Simulation summary

orthorhombic Tl<sub>2</sub>Mg<sub>3</sub>Se<sub>4</sub> (Ibam) was studied in r²SCAN+rVV10, where its volumetric mass density equals 5.36 g/cm^3, its ΔE vs. competing phases equals 73 meV/atom and its cohesive energy E<sub>c</sub> equals 3.38 eV per atom.
Measurements on IrAs2 (iridarsenite, P21/c) find a density of 10.9 g/cm³ (calculated from X-ray cell). Within r2SCAN meta-GGA, cubic IrAs<sub>2</sub> (Pa-3) is found to have a volumetric mass density of 10.70 g/cm^3, a ΔE vs. competing phases of 192 meV/atom, a cohesive energy E<sub>c</sub> of 4.65 eV per atom and a density of states at the Fermi level of 0.89 per eV per atom.
trigonal Lu<sub>2</sub>S (P-3m1) was studied in r2SCAN meta-GGA, where its volumetric mass density equals 8.99 g/cm^3, its ΔE vs. competing phases equals -5 meV/atom, its cohesive energy E<sub>c</sub> equals 5.25 eV per atom and its density of states at the Fermi level equals 0.81 per eV per atom.
Within r2SCAN meta-GGA, brownmillerite-type Sr<sub>2</sub>Co<sub>2</sub>O<sub>5</sub> (Ima2) is found to have a volumetric mass density of 5.30 g/cm^3, a ΔE vs. competing phases of 35 meV/atom, a cohesive energy E<sub>c</sub> of 5.13 eV per atom and a density of states at the Fermi level of 0.20 per eV per atom.
Within r²SCAN+rVV10, Ag2MgHfS4 (P2/m) is found to have a volumetric mass density of 5.95 g/cm^3 and a cohesive energy E<sub>c</sub> of 4.48 eV per atom.
As measured, Zn2TiO4 (spinel, Fd-3m) has a density of 5.32 g/cm³ (X-ray density). Within r2SCAN meta-GGA, tetragonal Zn<sub>2</sub>TiO<sub>4</sub> (P4<sub>3</sub>22) is found to have a volumetric mass density of 5.34 g/cm^3, a ΔE vs. competing phases of 12 meV/atom and a cohesive energy E<sub>c</sub> of 5.07 eV per atom.
trigonal Mg<sub>2</sub>ZnS<sub>2</sub>Br<sub>2</sub> (P3m1) was studied in r²SCAN+rVV10, where its volumetric mass density equals 3.67 g/cm^3, its ΔE vs. competing phases equals 114 meV/atom and its cohesive energy E<sub>c</sub> equals 3.44 eV per atom.
tetragonal MnFePd<sub>2</sub> (I4/mmm) was studied in r2SCAN meta-GGA, where its volumetric mass density equals 9.33 g/cm^3, its ΔE vs. competing phases equals 63 meV/atom, its cohesive energy E<sub>c</sub> equals 4.30 eV per atom and its density of states at the Fermi level equals 0.52 per eV per atom.
Within DFT (PBE), orthorhombic Hf<sub>2</sub>Ni<sub>3</sub>Si<sub>4</sub> (Cmce) is found to have a volumetric mass density of 8.76 g/cm^3, a ΔE vs. competing phases of -14 meV/atom, a cohesive energy E<sub>c</sub> of 5.78 eV per atom and a density of states at the Fermi level of 0.38 per eV per atom.
Within r2SCAN meta-GGA, trigonal Ba<sub>3</sub>Pd (P-3m1) is found to have a volumetric mass density of 4.17 g/cm^3 and a cohesive energy E<sub>c</sub> of 2.87 eV per atom.
Within r²SCAN+U, Mg3V2O5 (P2) is found to have a volumetric mass density of 4.40 g/cm^3.
SrRh3Tl5 (P6/mmm) was studied in r2SCAN meta-GGA, where its volumetric mass density equals 10.66 g/cm^3, its cohesive energy E<sub>c</sub> equals 3.28 eV per atom and its density of states at the Fermi level equals 0.505 per eV per atom.